{"compound": "hexagonal SnRhLa", "space_group": "P-62m", "method": "MACE-MPA-0 (machine-learned potential)", "conventional cell volume (9 atoms) [Å³]": 209.9}